| Crystal | Space group | Case | Theory | Median free path (heat carriers) [nm] | Median speed (heat carriers) [km/s] | Median lifetime (heat carriers) [ps] |
|---|---|---|---|---|---|---|
| Bi2GeSe4 | No. 160 | T = 300 K | r2SCAN+rVV10 | 11 | 1.3 | 8.9 |
| lithium hexafluorogermanate (Li2GeF6) | No. 150 | T = 300 K | r²SCAN | 14 | 2.6 | 4.5 |
| Mg3O8Ta2 | No. 64 | T = 300 K | r²SCAN | 80 | 3.1 | 24 |
| Ba3O9Pt2Zr | No. 194 | T = 600 K | r²SCAN | 6.9 | 2.6 | 2.8 |